{"compound": "BaY(BO3)2", "space_group": "R-3", "method": "r2SCAN meta-GGA", "interband part of Im ε(ω) at a photon energy of 0.5 eV": 0.03, "interband part of Im ε(ω) at a photon energy of 0.75 eV": 0.74, "interband part of Im ε(ω) at a photon energy of 1 eV": 3.8, "interband part of Im ε(ω) at a photon energy of 1.25 eV": 3.1, "interband part of Im ε(ω) at a photon energy of 1.5 eV": 1.7, "interband part of Im ε(ω) at a photon energy of 2 eV": 0.47}
{"compound": "orthorhombic Mo14NbZr", "space_group": "Cmmm", "method": "r2SCAN meta-GGA", "interband part of Im ε(ω) at a photon energy of 3 eV": 23, "interband part of Im ε(ω) at a photon energy of 5 eV": 17}
{"compound": "SrPdCu", "space_group": "Imma", "method": "r2SCAN meta-GGA", "interband part of Im ε(ω) at a photon energy of 3 eV": 8.7, "interband part of Im ε(ω) at a photon energy of 5 eV": 5.6}
{"compound": "tetragonal Pt4Ca2P3", "space_group": "I-4m2", "method": "r2SCAN meta-GGA", "interband part of Im ε(ω) at a photon energy of 3 eV": 11, "interband part of Im ε(ω) at a photon energy of 5 eV": 6.8}
{"compound": "tetragonal BePdLaN", "space_group": "P4/nmm", "method": "r2SCAN meta-GGA", "interband part of Im ε(ω) at a photon energy of 3 eV": 11, "interband part of Im ε(ω) at a photon energy of 5 eV": 6.4}
{"compound": "tetragonal Fe2DyB2", "space_group": "I4/mmm", "method": "r2SCAN meta-GGA", "interband part of Im ε(ω) at a photon energy of 3 eV": 14, "interband part of Im ε(ω) at a photon energy of 5 eV": 9.4}
{"compound": "orthorhombic AlRu4Ti3", "space_group": "Pmmm", "method": "r2SCAN meta-GGA", "interband part of Im ε(ω) at a photon energy of 0.5 eV": 36, "interband part of Im ε(ω) at a photon energy of 0.75 eV": 13, "interband part of Im ε(ω) at a photon energy of 1 eV": 8.3, "interband part of Im ε(ω) at a photon energy of 1.25 eV": 6.5, "interband part of Im ε(ω) at a photon energy of 1.5 eV": 16, "interband part of Im ε(ω) at a photon energy of 2 eV": 32}
{"compound": "tetragonal Al3GaPd4Ca2", "space_group": "P-4m2", "method": "r2SCAN meta-GGA", "interband part of Im ε(ω) at a photon energy of 3 eV": 3.6, "interband part of Im ε(ω) at a photon energy of 5 eV": 4.9}
{"compound": "LaRhAl2", "space_group": "Cmcm", "method": "r2SCAN meta-GGA", "interband part of Im ε(ω) at a photon energy of 0.5 eV": 58, "interband part of Im ε(ω) at a photon energy of 0.75 eV": 36, "interband part of Im ε(ω) at a photon energy of 1 eV": 30, "interband part of Im ε(ω) at a photon energy of 1.25 eV": 25, "interband part of Im ε(ω) at a photon energy of 1.5 eV": 24, "interband part of Im ε(ω) at a photon energy of 2 eV": 17}
{"compound": "cubic Zn2YbLa", "space_group": "Fm-3m", "method": "r2SCAN meta-GGA", "interband part of Im ε(ω) at a photon energy of 0.5 eV": 82, "interband part of Im ε(ω) at a photon energy of 0.75 eV": 40, "interband part of Im ε(ω) at a photon energy of 1 eV": 38, "interband part of Im ε(ω) at a photon energy of 1.25 eV": 24, "interband part of Im ε(ω) at a photon energy of 1.5 eV": 19, "interband part of Im ε(ω) at a photon energy of 2 eV": 19}
{"compound": "Y5MgRh4", "space_group": "P4/mmm", "method": "r2SCAN meta-GGA", "interband part of Im ε(ω) at a photon energy of 3 eV": 9.2, "interband part of Im ε(ω) at a photon energy of 5 eV": 9.0}
{"compound": "hexagonal Ni3Ti", "space_group": "P6_3/mmc", "method": "r2SCAN meta-GGA", "interband part of Im ε(ω) at a photon energy of 0.5 eV": 22, "interband part of Im ε(ω) at a photon energy of 0.75 eV": 30, "interband part of Im ε(ω) at a photon energy of 1 eV": 35, "interband part of Im ε(ω) at a photon energy of 1.25 eV": 56, "interband part of Im ε(ω) at a photon energy of 1.5 eV": 50, "interband part of Im ε(ω) at a photon energy of 2 eV": 47}
{"compound": "Hg2ZnO3", "space_group": "Cmc21", "method": "r2SCAN meta-GGA", "interband part of Im ε(ω) at a photon energy of 3 eV": 2.9, "interband part of Im ε(ω) at a photon energy of 5 eV": 2.0}
{"compound": "orthorhombic GaMo5Ta6", "space_group": "Immm", "method": "r2SCAN meta-GGA", "interband part of Im ε(ω) at a photon energy of 3 eV": 21, "interband part of Im ε(ω) at a photon energy of 5 eV": 17}
{"compound": "orthorhombic SnAuNa4", "space_group": "Fmmm", "method": "r2SCAN meta-GGA", "interband part of Im ε(ω) at a photon energy of 0.5 eV": 45, "interband part of Im ε(ω) at a photon energy of 0.75 eV": 21, "interband part of Im ε(ω) at a photon energy of 1 eV": 12, "interband part of Im ε(ω) at a photon energy of 1.25 eV": 11, "interband part of Im ε(ω) at a photon energy of 1.5 eV": 11, "interband part of Im ε(ω) at a photon energy of 2 eV": 11}
{"compound": "D019 Co3Ti", "method": "r2SCAN meta-GGA", "interband part of Im ε(ω) at a photon energy of 3 eV": 24, "interband part of Im ε(ω) at a photon energy of 5 eV": 9.3}